We ran r²SCAN+U+rVV10 on MnPuCl5 (C2/c) and found that its conventional cell volume (Z = 4) is 845.3 Å³. We ran PW91 on orthorhombic CO6Si2 (C222) and found that its cell volume (18 atoms) is 213.3 Å³.